Simulation summary

r²SCAN+rVV10 run on P63/mcm Zr5Si3(10-10) on P-4m2 HgCdTe2(100) [zincblende (110)] finished: shortest nearest-neighbour distance across the interface = 2.88 angstrom, interface dipole Δ = -0.893 eV
r²SCAN+rVV10 run on P6/mmm TiB2(10-11) on R-3m Bi2Te2S(0001) finished: shortest nearest-neighbour distance across the interface = 2.38 angstrom
r²SCAN+rVV10 run on Pm-3m NiAl(111) on Pnma TaVO5(010) finished: shortest nearest-neighbour distance across the interface = 1.75 angstrom, interface dipole Δ = -1.90 eV
r²SCAN+rVV10 run on Fm-3m TaC(100) on P4/nmm BiOCl(001) finished: shortest nearest-neighbour distance across the interface = 3.00 angstrom, interface dipole Δ = -0.878 eV
r²SCAN+rVV10 run on cubic Cu3TaS4(110) on zinc-blende BeTe(110) finished: shortest nearest-neighbour distance across the interface = 2.15 angstrom
r²SCAN+rVV10 run on hexagonal WN(0001) on Ruddlesden-Popper Ba2ZrS4(001) finished: shortest nearest-neighbour distance across the interface = 2.45 angstrom, interface dipole Δ = 3.10 eV
r²SCAN+rVV10 run on cubic C(111) on β-ZrMo2O8(20-1) finished: shortest nearest-neighbour distance across the interface = 1.39 angstrom
r²SCAN+rVV10 run on trigonal AlPO4(10-10) on rhombohedral ZnPtF6(01-12) finished: shortest nearest-neighbour distance across the interface = 1.76 angstrom